[DFT-PBE] ordered W0.5Mo0.5Si2, (100)-oriented slab, thickness ≈ 8 Å, indexed as {001} in the underlying tetragonal cell, Ge substituted for the outermost Si: mean distance to the nearest neighbour = 2.625 Å, height between the outermost atoms = 6.783 Å, distance from a replaced site to the nearest atom of the rest of the film = 2.705 Å
[DFT-PBEsol] (001)-oriented monoclinic W2MoSiGe5 surface [#5], film 13.5 angstroms in thickness: mean distance to the nearest neighbour = 2.527 Å, distance between the film's outermost nuclei = 11.56 Å, shortest distance between two atoms = 2.416 Å
[DFT-PBEsol] NbIr3 [Pm-3m], on the lattice of HfIr3: mean distance to the nearest neighbour = 2.774 Å, mean distance from the Nb site to its 12 nearest neighbours = 2.774 Å
[DFT-PBEsol] rhombohedral ordered Sc0.5In0.5N [#166], strained +3.6% in shear between [0001] and [1-100]: mean distance to the nearest neighbour = 2.229 Å, shortest distance from In to its first shell of neighbours = 2.265 Å, longest distance from In to its first shell of neighbours = 2.344 Å